DFT results

When the AlAsSZn(11$\bar{2}$0) surface in R3m is calculated with r2SCAN meta-GGA, the surface ionization energy is 5.74 eV. We ran r²SCAN and r²SCAN+rVV10 on RbSe$_2$Tb in R$\bar{3}$m and found that its static dielectric constant is 11.4. When CuGaTi in Imma is calculated with r2SCAN meta-GGA, the states at the Fermi level per eV per atom of its element (Ti 3d) is 0.89, the states at the Fermi level per eV per atom of its element (Cu 3d) is 0.13, the states at the Fermi level per eV per atom of its element (Ga 4s) is 0.033 and the states at the Fermi level per eV per atom of its element (Ga 4p) is 0.23. We ran HSE06 hybrid DFT on Ag$_2$AuS$_4$TiTl in P$\bar{4}$2m and found that its formation energy is -0.63 eV/atom.